DFT results

Compound  Space group  Case  Method  Remark  Result
GaBAs$_2$  P-4m2  -2.4% biaxial strain in the (001) plane  MS2  -  strain energy 13.21 meV per atom; mean biaxial stress (tension positive) -5.008 GPa
LiAg2Al  P4/mmm  +1.5% biaxial strain in the (001) plane, other dimensions held  MACE-MPA-0 (machine-learned potential)  -  strain energy 2.942 meV per atom; mean biaxial stress (tension positive) 1.890 GPa
wurtzite SiGe  -  -2.4% biaxial strain in the (0001) plane, other dimensions held  Tersoff (force field)  -  strain energy 17.67 meV per atom; mean biaxial stress (tension positive) -5.832 GPa
cubic aluminum arsenide  -  -1.6% uniaxial strain along [001]  GGA-PBEsol  -  strain energy 1.306 meV per atom; uniaxial stress (tension positive) -1.094 GPa
T2-MgAl$_2$C$_2$  P-3m1  +1.6% biaxial strain in the (11-20) plane, other dimensions held  GGA-PBEsol  -  strain energy 5.586 meV per atom; mean biaxial stress (tension positive) 4.954 GPa
alpha-gallium oxide  -  -1.6% biaxial strain in the (0001) plane  GFN1-xTB (tight binding)  -  strain energy 5.130 meV per atom; mean biaxial stress (tension positive) -5.025 GPa
cubic zirconium carbide  -  +1.5% uniaxial strain along [110]  MACE-MPA-0 (machine-learned potential)  -  strain energy 4.074 meV per atom; uniaxial stress (tension positive) 6.431 GPa
InAl2N3  P3m1  -1.5% biaxial strain in the (0001) plane  PET-MAD-S 1.6 (machine-learned potential)  -  strain energy 6.816 meV per atom; mean biaxial stress (tension positive) -6.157 GPa
Sn$_2$GeSi  P-4m2  +1.2% biaxial strain in the (001) plane  DFT-LDA  -  strain energy 2.520 meV per atom; mean biaxial stress (tension positive) 1.246 GPa
MgZnO$_2$  R-3m  +1.5% biaxial strain in the (0001) plane  rigid-ion Morse (force field)  -  strain energy 4.636 meV per atom; mean biaxial stress (tension positive) 5.199 GPa
zinc-blende gallium arsenide  F-43m  -4.5% biaxial strain in the (001) plane, other dimensions held  GGA-PBEsol  -  strain energy 52.84 meV per atom; mean biaxial stress (tension positive) -8.856 GPa
NiAs-type chromium monotelluride  -  +2.25% shear strain between [11-20] and [0001]  PET-OMat-S (machine-learned potential)  -  strain energy 0.942 meV per atom; shear component of the stress tensor 0.589 GPa
graphite (carbon)  P6$_3$/mmc  +2.4% biaxial strain in the (0001) plane, other dimensions held  rev-vdW-DF2  -  strain energy 35.40 meV per atom; mean biaxial stress (tension positive) 26.68 GPa
CrB-type calcium monosilicide  Cmcm  +1.6% biaxial strain in the (001) plane  PET-OMAD-S (machine-learned potential)  -  strain energy 4.046 meV per atom; mean biaxial stress (tension positive) 1.694 GPa
zinc-blende ZnS  -  +1% uniaxial strain along [110]  Stillinger-Weber (force field)  -  strain energy 0.357 meV per atom; uniaxial stress (tension positive) 0.582 GPa
MgNd$_2$Cu$_2$  P4/mbm  -0.8% biaxial strain in the (001) plane  MACE-MPA-0 (machine-learned potential)  -  strain energy 0.500 meV per atom; mean biaxial stress (tension positive) -0.419 GPa
ZrI4  C2/c  -2.25% biaxial strain in the (001) plane  PBE+D3(BJ)  -  strain energy 3.250 meV per atom; mean biaxial stress (tension positive) -0.625 GPa
GaBPSb  P3m1  -4.5% uniaxial strain along [0001], other dimensions held  GGA-PBEsol  -  strain energy 32.17 meV per atom
Bi$_2$SbAsSe$_3$Te$_3$  -  atomically thin sheet, +2% biaxial strain in its plane  GGA-PBEsol  -  strain energy 5.780 meV per atom; mean in-plane stress (σ$_{xx}$ + σ$_{yy}$)/2 (negative in compression) 1.513 N/m
B3 beryllium telluride  -  +3.6% biaxial strain in the (110) plane  SCAN  -  strain energy 23.64 meV per atom; mean biaxial stress (tension positive) 4.464 GPa
niobium  Im-3m  +1.5% biaxial strain in the (001) plane  LAK  doubtful  strain energy 5.733 meV per atom
inverse Heusler Mn$_2$CoAl  F-43m  +2.4% biaxial strain in the (001) plane  MACE-MPA-0 (machine-learned potential)  -  strain energy 7.104 meV per atom; mean biaxial stress (tension positive) 4.031 GPa
CdZnSe$_2$  P-4m2  -2% uniaxial strain along [001]  PET-OMAD-S (machine-learned potential)  -  strain energy 1.103 meV per atom; uniaxial stress (tension positive) -0.686 GPa
omega-titanium  -  +1% uniaxial strain along [11-20], other dimensions held  GFN1-xTB (tight binding)  -  strain energy 2.092 meV per atom; uniaxial stress (tension positive) 2.274 GPa